First-principles data

Nb3Sb (Pm-3n) was studied in r2SCAN, where its density equals 9.03 g/cc and its electronic DOS g(E_F) equals 0.32 per eV per atom. When Nb3Sb (Pm-3n) is measured, the density is 8.83 g/cm³ (β-W).